1. Ti2MnB6 in R-3m: GGA-PBEsol incompressibility 246 GPa
2. tetragonal MgZnGaAl$_2$ in I4mm: r2SCAN meta-GGA rigidity modulus 42.0 GPa, modulus of elasticity 106 GPa, Poisson coefficient 0.26, mass per unit volume 3.94 g/cm3, bulk modulus B 72.1 GPa, A$_U$ 1.0
3. geikielite (MgTiO3) in R-3: HSE06 hybrid DFT theoretical electronic band gap 5.32 eV [experiment: band gap 3.7 eV (geikielite)]
4. Li2ZnGeS4 in Pc, #7, hole carriers: r²SCAN + SOC highest power factor normalised by the relaxation time at 300 K with a Seebeck coefficient of magnitude no less than 100 microvolts per K 10 ×10¹⁰ W/(m K² s)